Computed values

r²SCAN, harmonic, at constant volume gives VSbO$_{5}$ (space group Cc) a harmonic heat capacity at 298 K by r2SCAN of 127.4 J/(mol K).